tetragonal CsLuI$_4$ [I4$_1$/a] was studied in HSEsol, where its magnetic moment equals 0.00 μB per atom. Within r2SCAN meta-GGA, triclinic Cs$_9$Mo$_6$Re$_5$O$_{40}$ [P1] is found to have a magnetic moment of 0.00 μB per atom. Rb2MgSiS4 [F222] was studied in r2SCAN+rVV10, where its magnetic moment equals 0.00 μB per atom. Within r2SCAN+U, ZnCoCr4O8 [F-43m] is found to have a magnetic moment of 0.21 μB per atom. Within r2SCAN meta-GGA, olivine LiMnPO$_4$ is found to have a magnetic moment of 0.00 μB per atom. Within r2SCAN meta-GGA, tetragonal Pt$_4$Cu$_4$Zn [I4/mmm] is found to have a magnetic moment of 0.00 μB per atom. MnFeC2O6 [R-3] (1 + 1 superlattice) was studied in HSE06 hybrid DFT (remark: not the ground state), where its magnetic moment equals 0.90 μB per atom. orthorhombic Lu$_2$Ni$_2$Sn [Immm] was studied in r2SCAN meta-GGA, where its magnetic moment equals 0.00 μB per atom. Bi3Te3BrCl2 [P31m] was studied in r2SCAN+D3, where its magnetic moment equals 0.00 μB per atom. CuGaI2 [I4/mcm] was studied in r2SCAN+rVV10, where its magnetic moment equals 0.00 μB per atom. tetragonal Cr$_2$O(PO$_4$) [I4$_1$/amd] was studied in DFT (PBE), where its magnetic moment equals 0.00 μB per atom. Within r2SCAN+rVV10, triclinic Hg$_9$O$_8$Cl$_2$ [P$\bar{1}$] is found to have a magnetic moment of 0.00 μB per atom.